Simulation summary

Compound & Symmetry & System & Functional & Remark & Result & measured \\
\hline
cubic Sc3VCr2CH & Fd-3m & - & r²SCAN & - & largest atomic moment 2.44 μB; magnetisation 0.43 T; size of the spin polarisation at Fermi level 53 % & - \\
monoclinic vanadium oxytrifluoride & P2_1/c & vacancy on the fluorine sublattice (v_F), defect on 4e at 0.41, 0.61, 0.81, at the chemical potentials of the phases the host would decompose to & r2SCAN+rVV10 with HSE06 band edges & further charges may be stable & formation energy with Fermi level at valence band top (charge +1) -1.80 eV; formation energy with Fermi level at valence band top (charge 0) 1.44 eV; formation energy with Fermi level at valence band top (charge -1) 6.70 eV & - \\
monoclinic Ag3ZrCl2F6 & C2/m & - & r²SCAN & - & energy of formation -2.19 eV per atom & - \\
triclinic selenium disulfide & P1 & - & r2SCAN+rVV10 shifted to the HSE06 gap & - & calculated onset above band gap 0.09 eV; onset of direct absorption at 10 per μm 2.34 eV; direct absorption at 589 nm 0.00 per μm; efficiency of an ideal solar cell 0.5 μm thick by direct absorption 17.7 % & - \\
AuZnSb2 & Cm & - & r²SCAN & - & interband ε2 (0.5 eV) 60; interband ε2 (0.75 eV) 51; interband ε2 (1 eV) 40; interband ε2 (1.25 eV) 29; interband ε2 (1.5 eV) 30; interband ε2 (2 eV) 20 & - \\
orthorhombic lithium disilicate & Ccc2 & - & r²SCAN & - & density 2.46 g/cm³; energy above competing phases -2 meV/atom; cohesive energy 5.80 eV/atom & density = 2.454 g/cm³ (orthorhombic) \\
NaLi2ZnF6 & C2/c & - & HSE & - & calculated least direct gap 1.34 eV & - \\
La3Ga4Si2 & C2/m & - & r²SCAN & - & bulk modulus 81 GPa & - \\